DFT results

PBEsol with the coupling to phonons run on GaCo3Zr3 [Cmcm] finished: γ = 17.70 mJ/(mol K²)
PBEsol with the coupling to phonons run on TlIn8Pb2 [I4/mmm] finished: γ = 24.47 mJ/(mol K²)